Simulation summary

We ran r²SCAN+U fit to orders, Monte Carlo on spinel manganese ferrite [Fd-3m] (transition: Curie) and found that its Curie temperature from energy mapping is 536 K. When MnFe2O4 (Fd-3m) is measured, the Curie temperature is 573 K (spinel, about 80% normal spinel).
When monoclinic V4O7F [Cm] is calculated with r²SCAN+U fit to orders, Monte Carlo, the Curie temperature from energy mapping is 197 K.